Calculated properties

Q: What does r2SCAN with HSE06 band edges give for a hydrogen interstitial defect in In3PO4 [P6_3, no. 173] (under the most favorable growth conditions for the defect)?
A: The formation energy (charge +1, Fermi level at VBM) is 1.04 eV, the formation energy (charge 0, Fermi level at VBM) is 1.68 eV and the formation energy (charge -1, Fermi level at VBM) is 2.08 eV.